According to r2SCAN+U, tetragonal samarium chromate(V) (SmCrO$_4$) (I4$_1$22, no. 98) has a unit-cell volume (24 atoms) of 333.1 Å³ and a volume per atom of 13.88 Å³.
According to PBEsol, tetragonal Cs$_2$Na$_2$OAt$_2$ (I4/mmm, no. 139) has a conventional cell volume (Z = 2) of 502.8 Å³ and a volume per atom of 35.91 Å³.
According to r2SCAN, Ge (Im-3m) has a unit cell volume (2 atoms) of 37.33 Å³.
According to r2SCAN, trigonal Ni$_4$Co$_3$V$_9$B$_{18}$N$_{18}$Cl$_{32}$ (P3m1, no. 156) has a conventional cell volume (Z = 1) of 1473 Å³.